Calculated properties

PtSbS (P213) was studied in PBE, where its unit cell volume equals 247.2 Å³ and its number of formula units Z equals 4. As3 Sn4 (R3̄m) was studied in r2SCAN, where its volume of the conventional unit cell (hexagonal axes, Z = 3) equals 533.4 Å³ and its volume per atom equals 25.40 Å³. Within PBEsol, Hf2 La1 Na1 O6 (P4/mmm) is found to have a cell volume V of 135.3 Å³ and a number of formula units Z of 1. Cd1 Se2 Zn1 (Pmn2₁) was studied in HSE06, where its unit cell volume equals 207.4 Å³ and its number of formula units Z equals 2. TlNO3 (R3m) was studied in r2SCAN (remark: doubtful: it relaxed to a cell whose proportions differ from the given one's by over 8%), where its conventional cell volume (hexagonal axes) equals 245.1 Å³ and its number of formula units Z equals 3. Ba1 Ga1 Ge1 H1 (P3m1) was studied in r²SCAN+rVV10, where its unit cell volume (Z = 1) equals 83.72 Å³ and its volume per atom equals 20.93 Å³. As1 Ca2 Cu2 Sb1 (P6̄m2) was studied in r²SCAN+rVV10, where its volume of the unit cell equals 127.9 Å³, its number of atoms in the cell equals 6 and its volume per atom equals 21.32 Å³. Al1 N1 O5 Si1 Y2 (C2) was studied in r2SCAN, where its unit cell volume equals 775.8 Å³ and its number of atoms in the cell equals 60. Ag1 Ge2 Sr1 Zn1 (I4̄m2) was studied in optPBE-vdW, where its volume of the conventional unit cell (Z = 2) equals 217.8 Å³. Within PBEsol, BaPdH3 (P4/mbm) is found to have a unit cell volume (Z = 2) of 124.5 Å³ and a volume per atom of 12.45 Å³. Ta2NbBi (P4/mmm) was studied in r²SCAN+rVV10, where its conventional cell volume (Z = 5) equals 435.8 Å³. C3 F1 La2 Na1 O9 (P6̄m2) was studied in r2SCAN, where its cell volume (Z = 1) equals 194.9 Å³ and its volume per atom equals 12.18 Å³. Ca1 Se2 (C2/c) was studied in PBEsol, where its unit cell volume (Z = 4) equals 298.8 Å³. Within r2SCAN, Ru1 Si2 Ti2 (P4/mbm) is found to have a cell volume V (10 atoms) of 145.5 Å³. Within PET-MAD-S 1.6 (machine-learned potential), TiWGa6 (C2/m) is found to have a volume of the conventional unit cell (16 atoms) of 239.0 Å³. Within r2SCAN, Au4 Ba2 Li1 Mg1 Zn4 (C2/m) is found to have a cell volume (24 atoms) of 533.6 Å³. Within r2SCAN, VMo2 (C2/m) is found to have a volume of the unit cell (12 atoms) of 177.4 Å³. Cu1 V1 Zn6 (P4/mmm) was studied in PBEsol, where its cell volume V (8 atoms) equals 105.7 Å³. Within MACE-MPA-0+D3(BJ) (machine-learned potential), Ge1 O8 Si2 Sn1 (Imm2) is found to have a unit cell volume (24 atoms) of 226.5 Å³. Ba3 Hf1 P6 Zr2 (C2/m) was studied in SevenNet-0 (machine-learned potential), where its cell volume equals 617.3 Å³ and its number of formula units Z equals 2. Within r2SCAN, Dy1 Li3 Sb2 (P3̄m1) is found to have a cell volume V of 127.7 Å³ and a number of atoms in the cell of 6. Within Stillinger-Weber (force field), Cd3 S2 Se2 Zn1 (P3m1) is found to have a conventional cell volume of 198.9 Å³ and a number of formula units Z of 1. Within r2SCAN, Mo2 Nb2 W1 (I4/mmm) is found to have a volume of the conventional unit cell (Z = 2) of 165.4 Å³. Within HSE06, B2 Ga1 Rh2 (I4/mmm) is found to have a cell volume V of 109.6 Å³ and a number of formula units Z of 2. Within HSE06+D3, Cu2 Os1 Te1 Ti8 (P1̄) is found to have a cell volume of 361.7 Å³ and a number of formula units Z of 2. S5 Sb2 Sr2 (Ima2) was studied in r²SCAN+rVV10, where its unit cell volume (Z = 4) equals 993.6 Å³ and its volume per atom equals 27.60 Å³. Within PET-OMat-S (machine-learned potential), Zr3Sn3N8 (R3) is found to have a unit cell volume (hexagonal axes, 42 atoms) of 667.2 Å³. Heusler Cu₂NiSn was studied in r²SCANh, where its unit cell volume equals 215.0 Å³ and its number of formula units Z equals 4. Within r²SCAN-L, Mo1 Pd2 (Immm) is found to have a cell volume V (Z = 2) of 90.51 Å³. Within PBE, Bi2 I1 Nd1 O4 (P4/mmm) is found to have a volume of the unit cell (Z = 1) of 158.1 Å³. Within EAM (force field), Co2 Cu8 Pt1 (C2/m) is found to have a volume of the conventional unit cell of 255.4 Å³ and a number of formula units Z of 2. Within PBE, sphalerite zinc telluride is found to have a unit-cell volume of 235.8 Å³ and a number of atoms in the cell of 8.